First-principles data

Compound	Symmetry	Functional	Result
Sc₅AuIn₄	P4/mmm	r2SCAN	maximum integrated spin magnetization within an atomic sphere 0.38 μB
Tl2U2S5	Cmce	r²SCAN+rVV10	maximum integrated spin magnetization within an atomic sphere 1.85 μB; min E(other magnetic orders) − min E(altermagnetic orders) -5.8 meV per magnetic atom
Sc₃Zr₂In₃	Immm	r2SCAN	maximum integrated spin magnetization within an atomic sphere 0.36 μB
CsCo₂P₆O₁₈	C2/m	r²SCAN+U	maximum integrated spin magnetization within an atomic sphere 2.90 μB; average spin splitting in the highest 1 eV of occupied states 0.004 eV; avg. spin splitting (CBM to CBM + 1 eV) 0.002 eV; maximum current spin polarization 24 %
Ni₄Mo₄O₁₇(O₂)	P1	r²SCAN+U	maximum integrated spin magnetization within an atomic sphere 1.86 μB
Co₃Nb(PO₄)₄	Pm	r²SCAN+U	maximum integrated spin magnetization within an atomic sphere 2.97 μB
TiV₂S₄	C2/m	r2SCAN	maximum integrated spin magnetization within an atomic sphere 1.92 μB
AgCoPO₄	P1̄	r²SCAN+U	maximum integrated spin magnetization within an atomic sphere 2.61 μB